DFT results

Q: What does r2SCAN with HSE06 band edges give for a native Cu interstitial in chalcopyrite CuAlS$_2$ (defect formation energy minimized over growth conditions) (remark: further charges may be stable)?
A: The E$_{form}$ at the VBM (q = +1) is 0.44 eV, the E$_{form}$ at the VBM (q = 0) is 2.95 eV and the E$_{form}$ at the VBM (q = -1) is 5.37 eV.

Q: What does r2SCAN+rVV10 give for Fr$_2$K$_5$O$_2$Br$_3$ (space group I4/mmm)?
A: The DOS effective mass m$_d$* of the conduction band is 0.36 mₑ, the conduction-band effective DOS at 300 K is 5.5e+18 cm^-3, the gap to the next-higher conduction band is 0.70 eV, the valence-band hole effective mass is 2.4 mₑ, the hole DOS effective mass is 6.0 mₑ and the VB effective density of states at 300 K is 3.7e+20 cm^-3.

Q: What does DFT-PBEsol give for SrCaNi2Al6 (space group Amm2) (on the lattice of SrCaPt2Al6)?
A: The mean density of states in a window of roughly ±0.2 eV centred on E$_F$ is 0.532 states/eV per atom.

Task: estimate the DFT-r2SCAN result for Mg2Al7 (space group P-31m).
Answer: ΔH$_f$ 0.03 eV per atom

Task: estimate the DFT-r2SCAN result for ZrTi$_2$N (space group Cmmm).
Answer: free-carrier plasma frequency 3.5 eV, RMS Fermi speed 0.44 ×10⁶ m/s, logarithmic average phonon frequency ω$_{log}$ 29 meV, Allen–Dynes root-mean-square phonon frequency ω$_2$ 38 meV, electron-phonon coupling constant λ times mean square phonon energy 330 meV² and phonon energy at which the cumulative electron-phonon coupling λ(ω) reaches half its total 28 meV

Q: What does r2SCAN+rVV10 with HSE06 band edges give for the 2D heterostructure GeSe/WS$_2$?
A: The conduction band offset of the top layer with respect to the bottom layer is 0.601 eV.

Task: estimate the PBEsol+DMFT result for a substitutional S impurity at the P site in CrP (space group P-6m2) (dopant: S, 5.56%).
Answer: largest screened d-shell local moment in the paramagnetic phase 0.199 Bohr magnetons and max. instantaneous d moment 1.890 Bohr magnetons

Task: estimate the DFT (LDA) result for Zr$_2$ZnC (space group R-3m).
Answer: cell volume per atom 15.7 Å^3/atom

Task: estimate the DFT-r2SCAN result for TiCoPd$_2$ (space group P4/mmm).
Answer: L* value 86, a* coordinate in CIELAB color space -4, CIE b* 4 and C*$_{ab}$ 5

Q: What does DFT-r2SCAN give for NiOTe (space group P4/nmm)?
A: The B/G is 2.45, the longitudinal sound velocity is 4.41 km/s, the shear wave velocity is 2.27 km/s, the Debye-averaged speed of sound is 2.54 km/s, the T$_{Debye}$ is 291 K and the glass limit of κ$_{lat}$ is 0.74 W/(m K).

Q: What does r2SCAN with HSE06 band edges give for a Hf-on-Ba antisite in Ba$_3$HfF$_{10}$ (space group Cmcm) (Wyckoff 4c, x = 0, y = 0.11, z = 0.25)?
A: The unpaired electron count at charge +2 is 0.00, the unpaired electron count at charge 0 is 0.00 and the unpaired electron count at charge -1 is 1.

Q: What does DFT-r2SCAN give for Fe$_6$Ga (space group R-3m)?
A: The bulk modulus B$_0$ is 171 GPa.

Q: What does DFT-r2SCAN give for dolomite-type SrMg(CO$_3$)$_2$?
A: The κ$_{lat}$ along the a axis at 300 K from the phonon Boltzmann equation in r2SCAN is 2.58 W/(m K), the κ$_{lat}$,b (300 K, BTE, r2SCAN) is 2.58 W/(m K), the κ$_L$ along c at 300 K (r2SCAN-BTE) is 1.94 W/(m K), the κ-weighted median phonon MFP (r2SCAN, BTE, 300 K) is 5.6 nm, the Tr(κ$_L$)/3 of the isotopically pure material at 300 K (BTE, r2SCAN functional) is 2.38 W/(m K) and the four-phonon scattering rate of heat-carrying phonons normalized to their total rate at 300 K (Boltzmann equation, r2SCAN functional) is 33.9 %.

Q: What does PET-OMat-S (machine-learned potential) give for Ru$_6$BSi$_2$ (space group P-62m)?
A: The ΔH$_f$ is -0.24 eV per atom.

Task: estimate the vdW-DF-C09 result for the (010) surface of MnCO3 (space group P2/c) (14.3 Å film) (remark: not the ground state; doubtful: it includes the strain energy of another functional's geometry).
Answer: surface energy σ 1.11 J m-2

Q: What does DFT-HSE06 give for a Ca–Mg defect pair (Ca$_\text{Ga}$–Mg$_\text{Ga}$) in monoclinic Ga$_2$O$_3$?
A: The E$_{bind}$ (energy cost of separating the pair) for Fermi level in the middle of the gap is -0.46 eV, the E$_{bind}$ (energy cost of separating the pair) for Fermi level at the conduction band minimum is -0.46 eV and the E$_{bind}$ (energy cost of separating the pair) for neutral pair from neutral constituents is 0.18 eV.

Q: What does r2SCAN+rVV10 with HSE06 band edges give for BaSnO$_3$(100) [Pm-3m] grown on AuBr(001) [P4$_2$/ncm]?
A: The valence band offset of the film with respect to the substrate is -0.357 eV and the conduction band offset of the film with respect to the substrate is -0.276 eV.

Task: estimate the PET-OMat-S (machine-learned potential) result for Mg$_2$PtPd$_3$ (space group Cmmm).
Answer: ΔH$_f$ -0.59 eV per atom

Task: estimate the DFT-r2SCAN result for Ca$_3$MnGa$_3$Ge$_2$ (space group P-62m).
Answer: ρλ along the worst axis 58.3 ×10⁻¹⁶ Ω m²

Q: What does r2SCAN+rVV10 give for cubic perovskite KNiF$_3$?
A: The bulk modulus B$_0$ is 94 GPa.
Experimentally, it has a bulk modulus of 85.07 GPa (perovskite, 298 K, adiabatic, ultrasonic pulse).

Q: What does r2SCAN+U give for NiGe(BO3)2 (space group R-3)?
A: The shear modulus of elasticity is 111 GPa and the elastic modulus is 281 GPa.

Task: estimate the DFT-r2SCAN result for HfZrNi$_2$Au (space group Cmmm) (+2% biaxial strain parallel to (001)).
Answer: unit-cell parameter a 10.04 Å, b-axis length 10.06 Å, lattice parameter c 3.221 Å, calculated density 11.93 g/cm3, mean nearest-neighbour (NN) spacing 2.602 Å and distance from hafnium to the closest atom in its first coordination shell 2.601 Å

Task: estimate the DFT-HSE06 result for Cs$_2$SnCl$_3$Br (space group I4mm).
Answer: electron effective mass 0.28 mₑ

Q: What does r2SCAN+rVV10 give for K$_2$IBr (space group R-3m)?
A: The one-dimensional rms displacement of K atoms at 0 K is 0.068 Å, the one-dimensional rms displacement of I atoms at 0 K is 0.052 Å and the one-dimensional rms displacement of Br atoms at 0 K is 0.058 Å.